Computed values

- C₆H₄N₃Cl [P1̄]: r²SCAN+rVV10 single-crystal elastic constant C24 -2.5 GPa, single-crystal elastic constant C25 0.1 GPa, single-crystal elastic constant C26 1.0 GPa, single-crystal elastic constant C34 12.2 GPa, single-crystal elastic constant C35 -3.4 GPa, single-crystal elastic constant C36 -1.4 GPa
- V₂Co₅GaB₂ [P4/mbm]: r²SCAN volume per atom 10 Å³ per atom
- LaY₅Al₄ [P4/mmm]: r²SCAN (remark: metallic, and in good metals electrons carry most of the heat) bulk/shear modulus ratio 1.53, vl 4.63 km/s, transverse sound velocity 2.74 km/s, mean sound speed 3.03 km/s, θD 305 K, minimal lattice thermal conductivity (k_min) 0.64 W m⁻¹ K⁻¹
- Mg₆IrAu₅ [Cmmm]: r²SCAN bulk modulus K 100 GPa
- MnCoB₂ [Pmn2₁]: r²SCAN normalized volume derivative of the magnetic moment, (V/M)(dM/dV) 2.47, bulk modulus −V(∂P/∂V) 254 GPa
- MoPd4 [R-3m]: HSE06 computed VBM–CBM gap 0.0 eV
- NbSb₂ [C2/m]: r²SCAN + SOC (remark: The undoped crystal's own electrons and holes change the coefficient by 10 μV/K or more up to 10²⁰ per cm³ at 300 K, up to 10²¹ at 600 K and up to 10²¹ at 900 K, and the second set's often at heavier doping and lower temperature too. Those values, of which some even have their sign reversed, hang on the overlap, and on giving electrons and holes the same relaxation time. HSE06 gives these bands no gap) relaxation-time-normalized electrical conductivity of the undoped crystal at 300 K 26 ×10¹⁸ per Ω m s, relaxation-time-normalized electrical conductivity of the undoped crystal at 600 K 32 ×10¹⁸ per Ω m s, relaxation-time-normalized electrical conductivity of the undoped crystal at 900 K 39 ×10¹⁸ per Ω m s
- Y2Zn3Sn [Pmm2]: r²SCAN N(EF) including spin-orbit coupling 0.62 per eV per atom
- NiIrO₄ (010) surface [P2/c]: r²SCAN surface energy 1.1 J/m^2
- Sr2CdPuO6 [P21/c]: r²SCAN+U magnetic moment per atom 0.0 μB per atom
- β-GeSe₂, point defect As_Ge, on the 4e position, fractional coordinates 0.16, 0.5, 0.3: DD-RSH-CAM zero-phonon line energy E_ZPL for capture of an electron by the defect with charge +1 1.64 eV, dFC (electron capture, initial charge state +1) 0.69 eV, average phonon energy for electron capture in charge state +1 24 meV, Huang–Rhys factor S (lower bound, electron capture, q = +1) 28.3, classical barrier for nonradiative electron capture in the +1 charge state 0.33 eV, PL peak position for radiative electron capture by the +1 charge state 0.95 eV
- rhombohedral CsGeI₃: r²SCAN+rVV10 E_form -0.9 eV per atom
- Ba₆In₄NOClF₂₄ [Pm]: HSE06 computed VBM–CBM gap 2.0 eV
- Rh₅Mn [P3̄m1]: PBEsol magnetic moment per atom 0.2 μB per atom
- GaAl(BO₃)₂ [R3̄], free holes: r²SCAN + SOC Seebeck coefficient at 900 K and a carrier concentration of 1e+18 cm⁻³ 870 μV K⁻¹, Seebeck coefficient at 900 K and a carrier concentration of 1e+19 cm⁻³ 672 μV K⁻¹, Seebeck coefficient at 900 K and a carrier concentration of 1e+20 cm⁻³ 474 μV K⁻¹, Seebeck coefficient at 900 K and a carrier concentration of 1e+21 cm⁻³ 280 μV K⁻¹
- Hf₁₂O₂₃ (111̄) surface [P1]: r²SCAN surface energy 1.1 J/m^2
- Al₃BN₂Sb₂ [Cm]: optB88-vdW (remark: doubtful: it includes the strain energy of another functional's geometry) E_form -0.3 eV per atom
- Na₃ScSb₂Se₆ [C2/m]: r²SCAN+rVV10 electron density-of-states effective mass 1.2 mₑ, CB effective density of states at 300 K 3.4e+19 per cm³, energy separation to the next conduction band 0.54 eV, hole effective mass 0.40 mₑ, effective hole mass for density of states calculations 0.76 mₑ, valence band effective density of states Nv at 300 K 1.6e+19 per cm³
- V₁₂Zn₃Al [Pmmm]: r²SCAN number of 3d electrons per vanadium atom in filled states 4.0, DOS-weighted average of E − EF over occupied V 3d states -1.48 eV, number of 3d electrons per zinc atom in filled states 9.9, DOS-weighted average of E − EF over occupied Zn 3d states -7.29 eV, number of 3p electrons per aluminum atom in filled states 2.7, DOS-weighted average of E − EF over occupied Al 3p states -2.75 eV
- Rb₄Ce₃PuS₈ [R3̄m]: r²SCAN+rVV10 energy above the convex hull 0.0 meV per atom, cohesive energy (E_coh) 4.88 eV per atom, calculated density 4.47 g cm⁻³, formation enthalpy with spin-orbit coupling -2.073 eV per atom
- Ba₃MgPt₂O₉ [P6₃/mmc]: r²SCAN pressure shift rate of the highest-frequency vibrational mode 8.0 cm-1/GPa, mode Grüneisen parameter γ of the highest optical phonon 1.27, minimum mode Grüneisen parameter for frequencies at or above 50 cm-1 0.2, bulk modulus (K) 114 GPa
- Ag5BiF8 [I-4m2]: r²SCAN (remark: signs depend on the cell's orientation) ionic Pockels coefficient r51 0.03 pm/V, ionic Pockels coefficient r13 -0.69 pm/V
- glassy B₁₀Co₁₈Fe₅₄Ta₁₈: r²SCAN (remark: a learned potential made the glass; this method failed its lab check) vibrational thermal conductivity at 300 K 0.58 W m⁻¹ K⁻¹
- Bi₂GeSe₅ [P2₁/m]: r²SCAN+rVV10 magnetic moment per atom 0.0 μB per atom